{"formula": "KSrB₃H₁₂", "sg": "Pna2₁", "xc": "DFT (r2SCAN)", "vibrational entropy (50 K) [J/(mol K)]": 31, "vibrational entropy (100 K) [J/(mol K)]": 83, "vibrational entropy (200 K) [J/(mol K)]": 173, "vibrational entropy (298 K) [J/(mol K)]": 243, "vibrational entropy (600 K) [J/(mol K)]": 401, "vibrational entropy (1000 K) [J/(mol K)]": 556}
{"formula": "Zr2TiPt4Si4", "sg": "Immm", "xc": "PBEsol+DMFT", "electronic heat capacity coefficient γ [mJ/(mol K²)]": 7.22}
{"formula": "FeRe₃Hf₂", "sg": "R3̄m", "xc": "PBEsol+DMFT", "electronic heat capacity coefficient γ [mJ/(mol K²)]": 35.010}
{"formula": "NiRh6Ir", "sg": "P4/mmm", "xc": "DFT (r2SCAN)", "energy above hull [meV/atom]": 19, "cohesive energy [eV/atom]": 5.55, "states at Fermi level [per eV per atom]": 1.07, "unenhanced Sommerfeld coefficient [mJ/(mol K²)]": 20.08, "density [g/cm³]": 13.39, "formation energy with spin-orbit coupling [eV/atom]": 0.003}
{"formula": "NaLiSe", "sg": "P4/nmm", "xc": "PET-OMAD-S (machine-learned potential)", "lowest optical phonon at the zone centre (negative if imaginary) [cm⁻¹]": 99.55, "mean linear thermal expansion coefficient at 300 K [10⁻⁶/K]": 29.13, "thermal expansion coefficient across the c axis at 300 K [10⁻⁶/K]": 24.60, "thermal expansion coefficient along the c axis at 300 K [10⁻⁶/K]": 38.19, "mean Grüneisen parameter at 300 K": 1.427, "heat capacity at constant pressure at 300 K [J/(mol K)]": 70.83}
{"formula": "Ag₂Rb₂CsCl₇", "sg": "I4/mmm", "xc": "r2SCAN+rVV10", "energy above hull [meV/atom]": 5, "cohesive energy [eV/atom]": 3.03, "states at Fermi level [per eV per atom]": 0.18, "unenhanced Sommerfeld coefficient [mJ/(mol K²)]": 5.2, "density [g/cm³]": 3.78}
{"formula": "C49 zirconium disilicide (ZrSi2)", "xc": "r2SCAN, harmonic", "ratio of the lowest phonon gap's upper edge to its lower (1 if there is no gap) by r2SCAN": 1, "zero-point energy by r2SCAN [meV per atom]": 47.9, "vibrational entropy at 298 K by r2SCAN [J/(mol K)]": 68.1}
{"formula": "Ba4Ru3OsO12", "sg": "R-3m", "xc": "DFT (r2SCAN)", "energy above hull [meV/atom]": 0.0, "cohesive energy [eV/atom]": 5.50, "states at Fermi level [per eV per atom]": 0.35, "unenhanced Sommerfeld coefficient [mJ/(mol K²)]": 16.4, "density [g/cm³]": 7.56, "formation energy with spin-orbit coupling [eV/atom]": -2.042}
{"formula": "AlCo₂FeC", "sg": "P4/mmm", "case": "+1% isotropic strain within the (100) plane", "xc": "PBEsol+DMFT", "electronic heat capacity coefficient γ [mJ/(mol K²)]": 22.310}
{"formula": "amorphous Si-Y-B-O-N (cation ratio Si:Y:B = 54:40:6, N/(N+O) = 0.35)", "xc": "r2SCAN+rVV10", "remark": "a learned potential made the glass", "vibrational entropy at 300 K [k_B per atom]": 1.88, "zero-point energy [meV/atom]": 91.1}
{"formula": "Re₄Mo₃W", "sg": "Pmm2", "xc": "r2SCAN, harmonic, at constant volume", "harmonic heat capacity at 298 K by r2SCAN [J/(mol K)]": 190.4}
{"formula": "elpasolite AlLiK₂F₆", "xc": "DFT (r2SCAN)", "vibrational entropy (50 K) [J/(mol K)]": 12, "vibrational entropy (100 K) [J/(mol K)]": 55, "vibrational entropy (200 K) [J/(mol K)]": 151, "vibrational entropy (298 K) [J/(mol K)]": 228, "vibrational entropy (600 K) [J/(mol K)]": 386, "vibrational entropy (1000 K) [J/(mol K)]": 509}
{"formula": "Y4Al2P", "sg": "C2/m", "xc": "DFT (r2SCAN)", "energy above hull [meV/atom]": 66, "cohesive energy [eV/atom]": 4.62, "states at Fermi level [per eV per atom]": 0.66, "unenhanced Sommerfeld coefficient [mJ/(mol K²)]": 10.92, "density [g/cm³]": 4.01}
{"formula": "ZnIrNiTa", "sg": "F4̄3m", "xc": "DFT (r2SCAN)", "energy above hull [meV/atom]": 53, "cohesive energy [eV/atom]": 5.72, "states at Fermi level [per eV per atom]": 0.07, "unenhanced Sommerfeld coefficient [mJ/(mol K²)]": 0.68, "density [g/cm³]": 14.65, "formation energy with spin-orbit coupling [eV/atom]": -0.422}
{"formula": "Fe₄Mn₄Ca₃Sr₅O₂₄", "sg": "Cm", "xc": "r2SCAN+U", "energy above hull [meV/atom]": 34, "states at Fermi level [per eV per atom]": 0.11, "unenhanced Sommerfeld coefficient [mJ/(mol K²)]": 10.0, "density [g/cm³]": 5.22}
{"formula": "CuZn₃S₄", "sg": "P4̄3m", "case": "uniaxial ε_[111] = +3%, ε⊥ = 0", "xc": "PBEsol+DMFT", "electronic heat capacity coefficient γ [mJ/(mol K²)]": 8.248}
{"formula": "SnPbLi₄O₆", "sg": "C2", "xc": "DFT (r2SCAN)", "vibrational entropy (50 K) [J/(mol K)]": 18, "vibrational entropy (100 K) [J/(mol K)]": 62, "vibrational entropy (200 K) [J/(mol K)]": 163, "vibrational entropy (298 K) [J/(mol K)]": 251, "vibrational entropy (600 K) [J/(mol K)]": 436, "vibrational entropy (1000 K) [J/(mol K)]": 583}
{"formula": "InB₃O₆", "sg": "C2", "xc": "r2SCAN, harmonic, at constant volume", "harmonic heat capacity at 298 K by r2SCAN [J/(mol K)]": 138}
{"formula": "ZnCuLa₂", "sg": "P4/mmm", "xc": "DFT (r2SCAN)", "energy above hull [meV/atom]": 32, "cohesive energy [eV/atom]": 3.52, "states at Fermi level [per eV per atom]": 1.05, "unenhanced Sommerfeld coefficient [mJ/(mol K²)]": 9.88, "density [g/cm³]": 6.65}
{"formula": "CuFe₄Hf₅", "sg": "P4/mmm", "xc": "PBEsol+DMFT", "electronic heat capacity coefficient γ [mJ/(mol K²)]": 12.55}
{"formula": "Al₃PtFeMn", "sg": "I4/mmm", "xc": "PBEsol+DMFT", "electronic heat capacity coefficient γ [mJ/(mol K²)]": 51.762}
{"formula": "AlZn₁₇Ca", "sg": "R3m", "xc": "DFT (r2SCAN)", "energy above hull [meV/atom]": 83, "cohesive energy [eV/atom]": 1.67, "states at Fermi level [per eV per atom]": 0.28, "unenhanced Sommerfeld coefficient [mJ/(mol K²)]": 12.7, "density [g/cm³]": 6.62}
{"formula": "OsSr₂N₂", "sg": "C2/m", "xc": "DFT (r2SCAN)", "energy above hull [meV/atom]": 138, "cohesive energy [eV/atom]": 4.81, "states at Fermi level [per eV per atom]": 0.37, "unenhanced Sommerfeld coefficient [mJ/(mol K²)]": 4.30, "density [g/cm³]": 7.16, "formation energy with spin-orbit coupling [eV/atom]": -0.549}
{"formula": "Pt₂Mg₄La", "sg": "P4₂/mnm", "xc": "DFT (r2SCAN)", "energy above hull [meV/atom]": 11, "cohesive energy [eV/atom]": 3.92, "states at Fermi level [per eV per atom]": 0.49, "unenhanced Sommerfeld coefficient [mJ/(mol K²)]": 8.05, "density [g/cm³]": 7.11, "formation energy with spin-orbit coupling [eV/atom]": -0.736}